Simulation summary

r²SCAN gives ScAlTeO<sub>6</sub> (space group P312) (temperature: 300) a κ<sub>L</sub> along c at 300 K (r2SCAN-BTE) of 11.58 W/m·K and a κ<sub>L</sub>(isotopically pure)/κ<sub>L</sub>(natural) − 1 (r2SCAN, 300 K) of 1.6 %.